Calculated properties

C₂₀H₂₈N₄NiO₁₄ in P1̄ by r2SCAN+rVV10 -> electric field gradient Vzz at Ni -0.72 ×10²¹ V/m², ηQ(Ni) 0.35, magnitude of the Ni quadrupole coupling constant 2.82 MHz, highest nuclear quadrupole resonance frequency of nickel 1.44 MHz
hcp lutetium(101̄0) deposited on hexagonal YCuO₂(101̄0) by r2SCAN+rVV10 (remark: this method failed a lab check: work of separation) -> ideal work of separation (W_sep) 2.73 J m-2
Y2IrNi in P21/m, (100) surface, 15.6 Å film by HSE12+SOC -> computed band gap 0.0 eV
O₇TaY₃ in P1̄ by r2SCAN with spin–orbit coupling -> valence-band spin splitting 0.00 meV, spin-splitting coefficient αVB 0.00 eV Å, conduction-band spin splitting 0.00 meV, spin-splitting coefficient α for conduction electrons 0.00 eV Å
ScInAl in P-6m2, (11-20) surface, 9.3 Å film by N12-SX (remark: doubtful) -> D(E) averaged from about 0.2 eV below to about 0.2 eV above EF 0.378 states/eV per atom
PtS₂ in R3̄m by r2SCAN+rVV10 -> ionisation energy I of the free-standing layer 6.68 eV, monolayer electron affinity χ 4.62 eV, monolayer thickness between outermost atomic centers 2.49 Å, lattice strain on going from bulk to free-standing monolayer 0.0 %, stacking period per layer in the parent crystal 6.19 Å, closest interlayer contact distance 3.69 Å
BCo₃LaSi in P6/mmm by r2SCAN -> d ln μ/d ln V of the magnetic moment μ 6.25, incompressibility K 174 GPa
Ac₃Li₂Tl₄ in C2/m by r2SCAN -> Tl 6p PDOS per atom integrated over occupied states 2.2, occupied Tl 6p band center relative to the Fermi level -1.74 eV
Al₃As₄Ca₄GaO₄ in P1 by MACE-MPA-0 (machine-learned potential) (remark: without LO-TO splitting) -> maximum zone-center phonon frequency (no LO-TO splitting) 607 cm⁻¹
(010)-oriented HgRbSbSe₃ surface in P2₁/c, outermost layer Rb (out of RbSe), subsurface half a layer of Hg, Se (out of RbSe) and 2 Se, from the bulk band edges by r2SCAN+rVV10 -> E_vac − E_CBM 2.6 eV
szmikite (MnSO₄·H₂O) by HSE06 -> computed band gap 5.6 eV
GeLa₂O₇Ti in Cmc2₁ by PBEsol -> atomic volume 12 Å^3/atom
H₁₀O₈Se in P4̄2₁c by r2SCAN+rVV10 -> H 1s PDOS per atom integrated over occupied states 0.4, hydrogen 1s band centre (filled states only, valence band top at zero) -6.75 eV, Se 4p PDOS per atom integrated over occupied states 1.4, selenium 4p band centre (filled states only, valence band top at zero) -4.65 eV, O 2p PDOS per atom integrated over occupied states 4.9, oxygen 2p band centre (filled states only, valence band top at zero) -2.73 eV
Co₃Ge in Pm3̄m by PBEsol -> lowest optical phonon frequency at Γ (imaginary shown as negative) 165.9 cm⁻¹
NaBa3Eu3Si6O20 in Ama2 by r2SCAN -> Si 3p PDOS per atom integrated over occupied states 0.9, silicon 3p band centre (filled states only, valence band top at zero) -4.37 eV, O 2p PDOS per atom integrated over occupied states 5.1, oxygen 2p band centre (filled states only, valence band top at zero) -2.67 eV
K₆P₆O₁₈·3H₂O in P2₁/m by r2SCAN -> E_above_hull 35 meV atom⁻¹, cohesive energy 4.66 eV per atom, ρ_calc 2.44 g/cm3; vs observed: K4P4O12(H2O)2 (amorphous): density = 2.264 g/cm³ (287.65 K, printed as specific gravity)